Simulation summary

| Crystal | Symmetry | Functional | Result |
|---|---|---|---|
| orthorhombic AlF2H | Ima2, No. 46 | DFT-PBE | cell volume (16 atoms) 180.0 Å³ |
| monoclinic LuN2Sc | C2/m, No. 12 | r²SCAN+SOC | unit cell volume 295.9 Å³; number of atoms in the cell 24 |
| tetragonal Be2N2Zn | P-4m2, No. 115 | DFT-r2SCAN | cell volume (Z = 1) 41.95 Å³; volume per atom 8.390 Å³ |
| cubic AgHf2Pd | Fm-3m, No. 225 | DFT-PBEsol | unit cell volume (16 atoms) 293.2 Å³; volume per atom 18.33 Å³ |
| orthorhombic HfNb4Ta3 | Cmmm, No. 65 | PET-OMat-S (machine-learned potential) | unit cell volume (16 atoms) 299.5 Å³ |
| Cr2Pt2AlGe | P-6m2 | DFT-r2SCAN | cell volume V (6 atoms) 89.34 Å³ |
| hexagonal lithium calcium borate (LiCaBO3) | P-62m, No. 189 | DFT-r2SCAN | unit cell volume 208.3 Å³; number of atoms in the cell 18; volume per atom 11.57 Å³ |
| triclinic Bi5O9Sr | P1, No. 1 | r²SCAN+rVV10 | unit cell volume 256.4 Å³; number of formula units Z 1 |